With r2SCAN with the gap of HSE06, with independent particles, we obtain for PbTi2SnW2O12 (Pc) a film's extinction coefficient k at 532 nm of 0.00 and a film's refractive index n at 532 nm of 2.75.